r2SCAN+U run on mullite-type Mn2GdO5 finished: elastic constant (C44) = 96.9 GPa, elastic constant (C55) = 80.6 GPa, elastic constant (C66) = 78.2 GPa
PBEsol on HSE06 bands + SOC run on MgO (magnesium oxide) (Fm-3m, cubic), hole transport finished: density of states mass of all valleys at 300 K = 3.7 m_e, effective density of states at 300 K = 18 ×10¹⁹ per cm³, modelled Seebeck coefficient at 1e18 per cm3 at 300 K = 630 μV/K, modelled highest power factor at 300 K = 16 μW/(cm K²), electronic permittivity = 2.90, static permittivity = 10.0
DD-r2SCANH with spin-orbit coupling run on SrSbSe2F (Pca21, orthorhombic) finished: calculated band gap = 1.36 eV
HSE06 + SOC run on chalcopyrite cadmium tin phosphide (I-42d, tetragonal), free carriers (electrons) finished: Seebeck coefficient at 600 K (doping 1e+18 per cm³) = -286 μV/K, Seebeck coefficient at 600 K (doping 1e+19 per cm³) = -120 μV/K
LDA run on CuAu-ordered GaP0.5As0.5 finished: calculated smallest direct gap = 1.165 eV; vs measured: GaP0.5As0.5 (alloy, F-43m): smallest direct gap 2.04 eV (polycrystal, 1e+17 carriers per cm³, 300 K, electroreflectance)
r2SCAN with HSE06 band edges run on Cu3La3Sb4 (I-43d, cubic), V_La defect finished: transition level above valence band (0/-1) = 0.05 eV, transition level below conduction band (0/-1) = 0.48 eV, transition level above valence band (-1/-2) = 0.17 eV, transition level below conduction band (-1/-2) = 0.37 eV, transition level above valence band (-2/-3) = 0.24 eV, transition level below conduction band (-2/-3) = 0.29 eV
SCAN0 run on ordered In0.75Al0.25Sb (Pmm2, orthorhombic) finished: calculated band gap = 1.41 eV
r2SCAN run on BaRe2O8·H2O(0 0 1) surface (P-1, triclinic), terminated by a half layer of H over a half layer of O, a half layer of H and 2 O, from the bulk band edges finished: surface ionization energy = 7.84 eV
r2SCAN+U run on MnCs3F5 (I4/mcm, tetragonal) finished: electron density of states mass = 0.53 m_e, effective density of conduction states at 300 K = 9.7e+18 per cm³, distance to the next conduction band of its spin = 1.22 eV, hole density of states mass = 34 m_e, effective density of valence states at 300 K = 5e+21 per cm³, distance to the next valence band of its spin = 0.00 eV
r2SCAN+U run on V2Ni2EuO8 (R-3, rhombohedral) finished: field gradient Vzz (Eu) = -3.31 ×10²¹ V/m², field gradient's asymmetry (Eu) = 0.00, quadrupole coupling size (Eu) = 72.3 MHz, highest NQR line (Eu) = 21.7 MHz, field gradient Vzz (Ni) = 0.28 ×10²¹ V/m², field gradient's asymmetry (Ni) = 0.00
SevenNet-l3i5 (machine-learned potential) run on LuCuO2 (P63/mmc), -1.5% biaxial strain in the (10-10) plane, other dimensions held finished: energy relative to the unstrained cell = 6.901 meV/atom, mean in-plane stress, positive in tension = -5.252 GPa
PBEsol run on Sc2NiAs (P21/m) finished: shear modulus = 54 GPa, Young's modulus = 138 GPa
r2SCAN run on Hf3Mn2Fe7 (R-3m) finished: nearest neighbours (Fe–Fe) = 2.42 Å, nearest neighbours (Mn–Fe) = 2.50 Å, nearest neighbours (Hf–Fe) = 2.82 Å, nearest neighbours (Hf–Mn) = 2.85 Å
r2SCAN run on Pt3RuNi4 (C2/m, monoclinic) finished: electrons per atom (filled shells, Ni 3d) = 8.7, band centre from the Fermi level (filled shells, Ni 3d) = -2.09 eV, electrons per atom (filled shells, Ru 4d) = 7.3, band centre from the Fermi level (filled shells, Ru 4d) = -2.85 eV, electrons per atom (filled shells, Pt 5d) = 9.0, band centre from the Fermi level (filled shells, Pt 5d) = -3.70 eV
r2SCAN+rVV10 run on VSe2 (vanadium diselenide) (Fmm2, orthorhombic) finished: electron mass (along c) = 0.77 m_e, electron mass (along a) = 0.99 m_e
r2SCAN run on ZrGeSb (P4/nmm, tetragonal) finished: bulk modulus = 105 GPa
r2SCAN+rVV10 run on C28H18Cl6Cu2N2O16 (P-1, triclinic) finished: electrons per atom (filled shells, C 2p) = 2.4, band centre from the valence band top (filled shells, C 2p) = -5.92 eV, electrons per atom (filled shells, O 2p) = 4.7, band centre from the valence band top (filled shells, O 2p) = -4.56 eV, electrons per atom (filled shells, Cl 3p) = 5.0, band centre from the valence band top (filled shells, Cl 3p) = -3.56 eV
HSE06 run on Sn3Pd2Cu6Sb (Pmm2, orthorhombic) finished: calculated band gap = 0.00 eV
r2SCAN run on FeSc15O24 (R-3) finished: shear modulus = 85 GPa, Young's modulus = 222 GPa
r2SCAN run on In5AgSb (I4mm, tetragonal) finished: density of states within about 0.2 eV of the Fermi level = 0.451 states/eV per atom
r2SCAN+rVV10 run on Ir(111) contact to ML MoSi2N4 finished: unrelaxed work of separation = 0.500 J/m², spacing = 3.26 Å, work function of the contact = 5.59 eV, change of vacuum level on adding the sheet = -0.907 eV
r2SCAN+rVV10 run on amorphous Sb34Se36Te30 (remark: a learned potential made the glass) finished: density = 5.474 g/cm³, Young's modulus = 18.858 GPa, mean bond length = 2.738 Å, formation energy = -0.092 eV/atom
r2SCAN+rVV10 run on Ag2GeTe3 (Cc) finished: nearest neighbours (Ge–Te) = 2.57 Å, nearest neighbours (Ag–Te) = 2.72 Å
HSE06 run on tetragonal scheelite lutetium niobate, +1.6% biaxial strain in the (001) plane (remark: doubtful) finished: hole mass (harmonic mean over directions) = 2.086 m_e